Calculated properties

With DFT-r2SCAN, we obtain for Hf2WAl2Ga in C2/m a cell volume per atom of 17.2 A^3/atom.